trigonal I1 K1 Ni1 O6 in P312, No. 149, +1.2% uniaxial strain along [0001] / r²SCAN / theoretical band gap 1.7 eV
tetragonal Au2 Rh1 Zr1 in I-4m2, No. 119 / r²SCAN / resistivity times mean free path along worst axis 19.0 ×10⁻¹⁶ Ω m²
orthorhombic indium tellurate in Pnnm, No. 58 / r²SCAN / rms displacement along one axis at 0 K (In) 0.033 Å / rms displacement along one axis at 0 K (Te) 0.029 Å / rms displacement along one axis at 0 K (O) 0.055 Å
KTbGeS4 in P21, electrons / HSE / highest power factor over relaxation time (300 K) 8.7 ×10¹⁰ W/(m K² s) / highest power factor over relaxation time (600 K) 17 ×10¹⁰ W/(m K² s) / highest power factor over relaxation time (900 K) 23 ×10¹⁰ W/(m K² s)
Bi2Te3 monolayer supported on Tl(0001) / r2SCAN+rVV10 / unrelaxed work of separation 0.471 J/m² / spacing 3.086 Å / work function of the contact 3.609 eV / change of vacuum level on adding the sheet 0.583 eV
hexagonal Co2 In4 La3 in P-6, No. 174 / r²SCAN / electrons per atom (filled shells, In 5s) 1.1 / band centre from the Fermi level (filled shells, In 5s) -5.60 eV / electrons per atom (filled shells, In 5p) 2.1 / band centre from the Fermi level (filled shells, In 5p) -2.17 eV
orthorhombic As1 La1 N1 Ni2 in Cmcm, No. 63, V_N^0 center, N-rich / r²SCAN / formation energy 1.0 eV
orthorhombic Ce1 Cl8 Cu2 Tl1 in Cmmm, No. 65 / r2SCAN+U / energy above hull 135 meV/atom / density 3.59 g/cm³
monoclinic C4H16I4N2O2Pb in P2_1/c, No. 14 / r2SCAN+rVV10 / bulk modulus 18 GPa
orthorhombic Ag1 Cs2 Cu1 O4 in Amm2, No. 38 / r²SCAN (remark: doubtful) / hole mass (harmonic mean over directions) 2.289 m_e
monoclinic Au2 Ba1 Mg1 Zn2 in C2/m, No. 12 / GGA-PBEsol / density of states within about 0.4 eV of the Fermi level 0.449 states/eV per atom
Ba3Ti2O7 in Imm2 / r²SCAN / electron effective mass 0.93 m_e
rhombohedral Cu1 N2 Nb1 in R-3m, No. 166 / r2SCANh / electronic permittivity 13.20 / lowest optical vibration at Γ -25 cm⁻¹ / highest vibration at Γ, with the longitudinal shift 790 cm⁻¹
tetragonal Co2 Ni1 W1 (100) in I-4m2, No. 119, 3.5 Å film / optPBE-vdW / magnetic moment 0.7 μB/atom
tetragonal Cs1 O1 Se2 Ti2 in P4/mmm, No. 123 / HSE / sizes of the largest moments within atomic spheres (Ti) 0.76 μB
monoclinic Ba1 Sb2 in P2_1/m, No. 11, electrons in the conduction band / r2SCAN + SOC (remark: The undoped crystal's own electrons and holes change the coefficient by 10 μV/K or more up to 10²⁰ per cm³ at 300 K, up to 10²⁰ at 600 K and up to 10²¹ at 900 K, and the second set's often at heavier doping and lower temperature too. Those values hang on the overlap, and on giving electrons and holes the same relaxation time. r2SCAN can close a real gap. HSE06 gives these bands no gap) / Seebeck coefficient at 300 K (doping 1e+18 per cm³) -24 μV/K / Seebeck coefficient at 300 K (doping 1e+19 per cm³) -28 μV/K / Seebeck coefficient at 300 K (doping 1e+20 per cm³) -53 μV/K / Seebeck coefficient at 300 K (doping 1e+21 per cm³) -45 μV/K